DFT results

| crystal | theory | Fröhlich coupling constant α$_{h}$ | dimensionless Fröhlich coupling strength for conduction electrons |
|---|---|---|---|
| orthorhombic Zn$_{2}$BaAs$_{2}$ | r2SCAN meta-GGA | 0.54 | 0.60 |